| compound | method | shortest nearest-neighbour distance across the interface [Å] | interfacial dipole shift [eV] |
|---|---|---|---|
| Ta₂Ni (110) (I4/mcm) on GaSb (110) (F4̄3m) | r²SCAN+rVV10 | 2.58 | -0.506 |
| YSi₂ (112̄0) (P6/mmm) on MoTe₂ (0001) (P6₃/mmc) | r²SCAN+rVV10 | 3.25 | -0.319 |